{"compound": "pyrite-type CdSe₂", "method": "r²SCAN", "enthalpy of formation [eV atom⁻¹]": -0.47}
{"compound": "Na₂Si(O₂)₃", "space_group": "No. 150", "method": "HSE", "enthalpy of formation [eV atom⁻¹]": -1.17}
{"compound": "ThAuGe", "space_group": "No. 194", "method": "r²SCAN", "enthalpy of formation [eV atom⁻¹]": -0.80}
{"compound": "ordered CuSn₀.₅Ge₀.₅O₃", "space_group": "No. 146", "method": "DFT-LDA", "remark": "doubtful: it includes the strain energy of another functional's geometry", "enthalpy of formation [eV atom⁻¹]": -1.45}
{"compound": "CePdSi₃", "space_group": "No. 107", "method": "r²SCAN", "enthalpy of formation [eV atom⁻¹]": -0.69}
{"compound": "Hf₃Co₂Si₃", "space_group": "No. 63", "method": "GGA-PBE", "enthalpy of formation [eV atom⁻¹]": -0.84}
{"compound": "TbPtZn", "space_group": "No. 62", "method": "GGA-PBE", "enthalpy of formation [eV atom⁻¹]": -0.96}
{"compound": "LaRu₂Al₂B", "space_group": "No. 123", "method": "r²SCAN", "enthalpy of formation [eV atom⁻¹]": -0.68}
{"compound": "NiF₂", "space_group": "No. 164", "measured": "NiF2 (TiO2 type): formation enthalpy -651 kJ/mol", "method": "r2SCAN+U+rVV10", "enthalpy of formation [eV atom⁻¹]": -2.19}
{"compound": "smithsonite (ZnCO₃)", "measured": "formation enthalpy -194.2 kcal/mol (precipitated)", "method": "r²SCAN", "enthalpy of formation [eV atom⁻¹]": -1.57}
{"compound": "InBN₂", "space_group": "No. 115", "method": "MS2", "enthalpy of formation [eV atom⁻¹]": 0.01}
{"compound": "ordered CsIn₀.₅Ga₀.₅H₂", "space_group": "No. 51", "method": "r²SCAN", "enthalpy of formation [eV atom⁻¹]": -0.28}
{"compound": "RbTlI₂", "space_group": "No. 141", "method": "r²SCAN", "enthalpy of formation [eV atom⁻¹]": -1.24}
{"compound": "MgTiSn", "space_group": "No. 129", "system": "NM calculation", "method": "r²SCAN", "enthalpy of formation [eV atom⁻¹]": -0.25}
{"compound": "zinc-blende ZnS", "space_group": "No. 216", "measured": "formation enthalpy -205.98 kJ/mol (sphalerite, 298.15 K)", "method": "GGA-PBE", "enthalpy of formation [eV atom⁻¹]": -0.82}
{"compound": "LiLuCo₂B₈", "space_group": "No. 38", "method": "r²SCAN", "enthalpy of formation [eV atom⁻¹]": -0.40}
{"compound": "LiPb2InSe4", "space_group": "P2/m", "method": "r2SCAN+rVV10", "enthalpy of formation [eV atom⁻¹]": -0.77}
{"compound": "NiAs-type VP", "measured": "formation enthalpy -1.322 eV/atom (298 K)", "method": "GGA-PBE", "enthalpy of formation [eV atom⁻¹]": -0.83}
{"compound": "Sb₃O₇(OH)", "space_group": "No. 1", "method": "DFT-LDA", "enthalpy of formation [eV atom⁻¹]": -1.51}
{"compound": "ZnTe", "measured": "formation enthalpy -117.6 kJ/mol, or -0.6094 eV/atom", "method": "HSE", "enthalpy of formation [eV atom⁻¹]": -0.62}
{"compound": "LuRhCd4", "space_group": "F-43m", "method": "r²SCAN", "enthalpy of formation [eV atom⁻¹]": -0.16}
{"compound": "LaPdSn", "space_group": "No. 186", "method": "r²SCAN", "enthalpy of formation [eV atom⁻¹]": -0.92}
{"compound": "Ni₂B", "space_group": "No. 140", "measured": "formation enthalpy -63.8 kJ/mol (tetragonal, 298 K)", "method": "GGA-PBEsol", "enthalpy of formation [eV atom⁻¹]": -0.35}
{"compound": "RbBr2Cl", "space_group": "Pnma", "method": "r2SCAN+rVV10", "enthalpy of formation [eV atom⁻¹]": -1.19}